Calculated properties

r2SCAN+rVV10 predicts that RhBaGe in P4/nmm, #129 has a states at the Fermi level per eV per atom of its element (Ba 5d) of 0.64, a states at the Fermi level per eV per atom of its element (Rh 4d) of 0.25, a states at the Fermi level per eV per atom of its element (Ge 4s) of 0.023 and a states at the Fermi level per eV per atom of its element (Ge 4p) of 0.20.

DFT-r2SCAN gives Al13Fe4 in C2/m, #12 a states at the Fermi level per eV per atom of its element (Fe 3d) of 0.65 and a states at the Fermi level per eV per atom of its element (Al 3p) of 0.12.

DFT-r2SCAN predicts that CuNi2CoN in P4/mmm, #123 has a states at the Fermi level per eV per atom of its element (Co 3d) of 0.71, a states at the Fermi level per eV per atom of its element (Ni 3d) of 0.74, a states at the Fermi level per eV per atom of its element (Cu 3d) of 0.16 and a states at the Fermi level per eV per atom of its element (N 2p) of 0.19.

DFT-r2SCAN predicts that La3Rh2B2N3 in I4/mmm has a states at the Fermi level per eV per atom of its element (La 5d) of 0.28, a states at the Fermi level per eV per atom of its element (La 4f) of 0.037, a states at the Fermi level per eV per atom of its element (Rh 4d) of 0.19, a states at the Fermi level per eV per atom of its element (B 2p) of 0.19 and a states at the Fermi level per eV per atom of its element (N 2p) of 0.049.

DFT-r2SCAN gives GaZn16Mg2 in R3m, #160 a states at the Fermi level per eV per atom of its element (Zn 3d) of 0.007, a states at the Fermi level per eV per atom of its element (Ga 4s) of 0.077 and a states at the Fermi level per eV per atom of its element (Ga 4p) of 0.45.

DFT-r2SCAN gives Ca3Ba2Si7 in P-62m, #189 a states at the Fermi level per eV per atom of its element (Ba 5d) of 0.30, a states at the Fermi level per eV per atom of its element (Ca 3d) of 0.25 and a states at the Fermi level per eV per atom of its element (Si 3p) of 0.14.

DFT-r2SCAN predicts that thiospinel CuTi2S4 in Fd-3m has a states at the Fermi level per eV per atom of its element (Cu 3d) of 0.071, a states at the Fermi level per eV per atom of its element (Ti 3d) of 1.29 and a states at the Fermi level per eV per atom of its element (S 3p) of 0.090.

DFT-r2SCAN predicts that InAu2Sc2 in P4/mbm, #127 has a states at the Fermi level per eV per atom of its element (Sc 3d) of 0.68, a states at the Fermi level per eV per atom of its element (Au 5d) of 0.055, a states at the Fermi level per eV per atom of its element (In 5s) of 0.027 and a states at the Fermi level per eV per atom of its element (In 5p) of 0.27.